- Y₂Pd₂Sn (#65): r2SCAN meta-GGA elastic modulus c11 114 GPa, elastic modulus c12 86.2 GPa, elastic modulus c13 77.9 GPa, elastic modulus c22 178 GPa, elastic modulus c23 46.7 GPa, elastic modulus c33 112 GPa